Calculated properties

Formula & Symmetry & System & Method & Remark & Result \\
\hline
Ba$_{5}$Si$_{2}$Te & I4/mcm & - & r2SCAN meta-GGA & - & G-modulus 13.3 GPa; elastic modulus (E) 33.9 GPa; Poisson's ratio σ 0.27; density ρ 4.66 g cm⁻³; K 24.0 GPa; universal anisotropy factor A$_{U}$ 0.75 \\
F8Na2U & I4/mmm, no. 139 & holes & r2SCAN + SOC & The holes are so heavy that they may hop rather than move in bands, which the calculation assumes & maximum S²σ/τ at 300 K 7.6 ×10¹⁰ W/(m K² s); maximum S²σ/τ at 600 K 12 ×10¹⁰ W/(m K² s); maximum S²σ/τ at 900 K 12 ×10¹⁰ W/(m K² s) \\
LaIr$_{2}$O$_{6}$ & P$\bar{3}$1m & - & r2SCAN shifted to the HSE06 gap & - & calculated absorption onset relative to the band gap 0.13 eV; direct absorption onset at α = 10 μm⁻¹ 0.95 eV; ideal solar cell efficiency for a 0.5 μm thick absorber with direct absorption only 20.7 % \\
Ti$_{2}$Co$_{3}$Cu & R$\bar{3}$m & - & DFT (PBEsol) & - & lowest zone-center optical phonon frequency (negative if imaginary) -83.97 1/cm \\
RhH & Fm-3m & (111) surface, ending in Rh over H & r2SCAN meta-GGA & - & work function Φ 4.94 eV \\
carbon diselenide (CSe$_{2}$) & P4$_{2}$/mnm & - & r2SCAN+D3(BJ) & - & atomic volume 30.7 Å³/atom \\
MgAs2O6 & P-31m & - & r2SCAN meta-GGA & - & G-modulus 91 GPa; elastic modulus (E) 227 GPa \\
B32 LiGa(100)/hexagonal AlN(10$\bar{1}$0) & - & - & r2SCAN+rVV10 with HSE06 band edges & this method failed a lab check: a barrier's change between two metals on one substrate & E$_{c}$ − E$_{F}$ at the interface 2.72 eV; E$_{F}$ − E$_{v}$ at the interface 2.92 eV \\
NdGdZn$_{2}$As$_{2}$O$_{2}$ & P4mm & - & r2SCAN meta-GGA & - & electron effective mass m* 0.28 mₑ \\
Fe$_{2}$PoBr$_{8}$ & C2/m & - & r2SCAN+U+rVV10 shifted to the HSE06 gap & - & n(0) 2.27; high-frequency dielectric constant 5.16; RI at 589 nm 2.56; birefringence in the long-wavelength limit 0.178; double refraction for 589 nm light 0.276; direct absorption onset at α = 1 μm⁻¹ 2.34 eV \\
Ca2CoNi3As4 & P-4m2 & - & r2SCAN meta-GGA & - & ρλ product along the least favorable axis 32.7 ×10⁻¹⁶ Ω m²; current spin polarisation P 23 % \\
ψ-Au$_{3}$In$_{2}$ & - & - & PBEsol+D3(BJ) & - & density of states within about 0.2 eV of the Fermi energy 0.278 states/eV per atom \\
Ti4NiAg & P4/mmm & - & r2SCAN+rVV10 & - & atomic volume 15.6 Å³/atom \\
scandium(II) oxide (ScO) & P6$_{3}$/mmc & - & r2SCAN meta-GGA & - & elastic stiffness C11 386 GPa; elastic stiffness C12 93.7 GPa; elastic stiffness C13 90.6 GPa; elastic stiffness C33 397 GPa; elastic stiffness C44 110 GPa \\
Fe$_{5}$Ge & P$\bar{3}$m1 & - & r2SCAN meta-GGA & - & ε′(633 nm) -5.6; imaginary part of the relative permittivity at 633 nm 17 \\
Fe2Te & P-3m1 & - & r2SCAN+rVV10 & - & area-normalized exfoliation energy 25.4 meV Å⁻²; exfoliation energy E$_{exf}$ 64 meV per atom; monolayer DOS at E$_{F}$ 0.43 per eV per atom; single-layer work function Φ 4.12 eV; net magnetisation M of the isolated layer 5.81 μB per formula unit \\
monolayer GeS on Pt(110) & - & - & r2SCAN+rVV10 & the sheet didn't stay whole & work of adhesion W$_{adh}$ for rigid separation 3.71 J m-2; height of the monolayer above the substrate surface 1.47 Å; contact work function 5.43 eV; change in E$_{vac}$ after adding the 2D layer -1.12 eV \\
LaMnNi$_{2}$ & R$\bar{3}$m & - & r2SCAN meta-GGA & - & lightness (L*) 80; colour parameter a* -1; color parameter b* 2; C*$_{ab}$ 2 \\
CrRh$_{6}$Ir & P4/mmm & - & r2SCAN meta-GGA & - & zz component of the Cr electric-field-gradient tensor in its principal axis system -1.49 ×10²¹ V/m²; magnitude of the Cr quadrupole coupling constant 5.42 MHz; max. NQR freq. (Cr) 2.71 MHz \\
Hf$_{4}$GeN$_{2}$ & Cmcm & - & r2SCAN meta-GGA & - & reflectivity for light of wavelength 450 nm 43 %; reflectivity for light of wavelength 550 nm 52 %; reflectivity for light of wavelength 633 nm 52 %; reflectivity for light of wavelength 650 nm 53 % \\
BaCa$_{2}$CdBr$_{8}$ & P2/m & - & r2SCAN+rVV10 & - & calculated smallest direct gap 3.68 eV \\
tripotassium hexacyanoferrate (K$_{3}$Fe(CN)$_{6}$) & P2$_{1}$/c & - & r2SCAN meta-GGA & - & hole eff. mass (a direction) 42 mₑ \\
C$_{4}$H$_{5}$N$_{2}$SCl & Cmcm & - & r2SCAN+rVV10 & elastically unstable & elastic stiffness C44 3.1 GPa; elastic stiffness C55 -0.7 GPa; elastic stiffness C66 4.0 GPa \\
CaBiFeO5 & P21/c & - & HSE06 hybrid DFT & - & calculated smallest direct gap 2.27 eV; calculated band gap in the presence of spin-orbit coupling 2.26 eV \\